Computed values

Q: What does GGA-PBEsol give for Mg2AuAg in P4/mmm, tetragonal?
A: The resistivity times mean free path, ρλ (mean over directions) is 9.428 10⁻¹⁶ Ω m², the resistivity times mean free path, ρλ (in the basal plane) is 9.514 10⁻¹⁶ Ω m², the resistivity times mean free path, ρλ (along c) is 9.260 10⁻¹⁶ Ω m², the energy relative to the Fm-3m structure is 12.36 meV/atom, the Poisson's ratio (Hill average) is 0.328 and the longitudinal speed of sound in a polycrystal is 3.882 km/s.